| Formula | Symmetry | Case | Functional | Minimum same-k energy spacing between the topmost valence band and the next near the valence band maximum in HSE06 [eV] |
|---|---|---|---|---|
| In₃ClF₂ | R3 | carriers: holes | HSE | 0.01 |